Calculated properties

At the r²SCAN+U level, MnVO4 [Cm] shows a conventional cell volume (Z = 4) of 253.7 Å³.
At the DFT-LDA level, TaHfC₂ [P4/mmm] shows a conventional cell volume (4 atoms) of 45.21 Å³.
According to r²SCAN+SOC, TaV3Ga2C2 [P3m1] has a conventional cell volume of 99.42 Å³ and a number of formula units Z of 1.
At the PET-MAD-S 1.6+D3(BJ) (machine-learned potential) level, cubic perovskite strontium titanium trioxide shows a conventional cell volume of 58.99 Å³, a number of atoms in the cell of 5 and a volume per atom of 11.80 Å³.
At the r2SCAN meta-GGA level, CdHfS₃ [R3̄] shows a conventional cell volume (hexagonal axes) of 660.9 Å³, a number of formula units Z of 6 and a volume per atom of 22.03 Å³.
According to r2SCAN meta-GGA, MnInBi₂ [I4̄2d] has a conventional cell volume (Z = 4) of 565.1 Å³.
At the r2SCAN meta-GGA level, ScGa₃O₆ [Pna2₁] shows a conventional cell volume (Z = 4) of 429.2 Å³ and a volume per atom of 10.73 Å³.
At the PET-OMAD-S (machine-learned potential) level, Ir₂Hg₅ [C2/m] shows a conventional cell volume of 304.9 Å³ and a number of formula units Z of 2.